First-principles data

compound & space group & functional & unit cell volume [Å³] & number of atoms in the cell \\
\hline
Ti2GeC MAX phase & P63/mmc & MS2 & 105.1 & 8 \\